Calculations on Cmc21 Al4CO4(110) on P63/mmc BN(0001) with r²SCAN+rVV10 with HSE06 band edges yield a valence offset (film less substrate) of -0.13 eV and a conduction offset (film less substrate) of -0.44 eV.
Calculations on Pm-3m NbRh3(111) on Fddd TiSi2(001) with r²SCAN+rVV10 yield a work of separation of 5.06 J/m², a shortest distance across of 2.41 Å and a contact potential of 1.39 eV.
With r²SCAN, we obtain for Y5Al2O2 (121) (Imma, No. 74) a surface energy of 1.01 J/m².
Calculations on Ti2VMo2 (R-3m, No. 166) (P = 4 GPa) with HSE12s yield a calculated band gap of 0.00 eV.
With r²SCAN, we obtain for W0.62Ni0.14Nb0.13Mo0.11 glass (remark: a learned potential made the glass; some cells are partly ordered) a harmonic heat capacity (500 K) of 0.169 J/(g K) and a harmonic heat capacity (600 K) of 0.170 J/(g K).
With r²SCAN, we obtain for MoAl5 (P6_322, No. 182) (at T = 600 K) a median free path (heat carriers) of 14 nm, a median speed (heat carriers) of 4.2 km/s and a median lifetime (heat carriers) of 3.1 ps.
Calculations on LiGaSnF6 (P312, No. 149) with r²SCAN yield a quadrupole coupling size (Ga) of 1.97 MHz, a highest NQR line (Ga) of 0.985 MHz, a field gradient Vzz (Sn) of -2.88 ×10²¹ V/m², a field gradient's asymmetry (Sn) of 0.00, a field gradient Vzz (F) of 8.61 ×10²¹ V/m² and a field gradient's asymmetry (F) of 0.43.
Calculations on NaYMnWO6 (P2_1, No. 4) with r²SCAN+U yield a shear modulus of 62 GPa and a Young's modulus of 160 GPa.